Simulation summary

[PET-OMat-S (machine-learned potential)] Sr2BeSb2 (space group Cmc21, No. 36): conventional cell volume = 648.8 Å³, number of atoms in the cell = 20
[PET-OMat-S (machine-learned potential)] W3Mo3Ru2 (space group P-4m2, No. 115): conventional cell volume = 124.4 Å³, number of formula units Z = 1, volume per atom = 15.56 Å³